First-principles data

## Ca2MgBi2 (space group Cmc21)
HSE06+SOC results
undoped Seebeck coefficient (900 K): -21 μV/K

## YNiAl3 (space group Pnma)
r²SCAN, from the Fermi surface results
mean plasma frequency: 3.63 eV

## O4SnSr2 (space group Cmce, No. 64), neutral Vac_O, Wyckoff 8e, x = 0.25, y = 0.48, z = 0.25, oxygen-rich growth conditions
r2SCAN results
formation energy: 4.75 eV

## ZnSnP4O12 (space group C2/c)
r2SCAN results
calculated least direct gap: 4.54 eV
calculated band gap with spin-orbit coupling: 4.41 eV

## CoTi5 (space group P6_3/mmc, No. 194)
r2SCAN results
elastic constant (C11): 206 GPa
elastic constant (C12): 73.8 GPa
elastic constant (C13): 94.2 GPa
elastic constant (C33): 176 GPa
elastic constant (C44): 45.9 GPa

## LaMg3Zr2 (space group P4/mmm, No. 123)
vdW-DF-cx results
remark: doubtful: it includes the strain energy of another functional's geometry
formation energy: 0.07 eV/atom

## Nb3Te(100) (Pm-3n) grown on NdBO3(100) (Pnma)
r²SCAN+rVV10 results
shortest distance across: 2.12 Å
interface dipole: 0.93 eV

## Bi-I
r²SCANh results
bulk modulus: 29 GPa
measured: bulk modulus 30.973 GPa (298 K, isothermal)

## BiPO4 (space group P21/m)
r2SCAN results
electron effective mass: 0.66 m_e

## CuIn (space group P6_3/mmc, No. 194)
r2SCAN results
volume: 18.6 Å³/atom

## Nb2Zr (space group Cmcm, No. 63)
r2SCAN results
lowest optical phonon at the zone centre (negative if imaginary): 70.16 cm⁻¹

## ordered In0.2Ga0.8Sb (space group R3m, No. 160)
the study of doping limits (r²SCAN+rVV10, against HSE06's band edges) results
n-type doping limit below the conduction-band bottom: -0.37 eV
p-type doping limit above the valence-band top: -0.93 eV

## monolayer MoTe2 on Ni(111)
r²SCAN+rVV10 results
unrelaxed work of separation: 1.332 J/m²
spacing: 2.387 Å
work function of the contact: 5.011 eV
change of vacuum level on adding the sheet: -0.683 eV

## 2H-MoS2, S_Mo
r²SCAN+rVV10 with HSE06 band edges results
remark: The perfect crystal gains by a distortion that a defect or a carrier set off in another calculation, so it is probably unstable at 0 K, and these numbers are for the undistorted form
zero phonon line (hole capture at charge -1): 0.81 eV
relaxation energy (hole capture at charge -1): 0.03 eV
emission peak if radiative (hole capture at charge -1): 0.78 eV
emission width at 300 K (hole capture at charge -1): 0.09 eV

## Br2FTl (space group C2/m, No. 12)
r²SCAN+rVV10 results
energy above hull: 43 meV/atom
cohesive energy: 2.58 eV/atom
density: 5.43 g/cm³
formation energy with spin-orbit coupling: -1.007 eV/atom

## mullite-type Al4Bi2O9, hole carriers
r²SCAN+SOC results
highest power factor over relaxation time (300 K): 12 ×10¹⁰ W/(m K² s)
highest power factor over relaxation time (600 K): 25 ×10¹⁰ W/(m K² s)
highest power factor over relaxation time (900 K): 28 ×10¹⁰ W/(m K² s)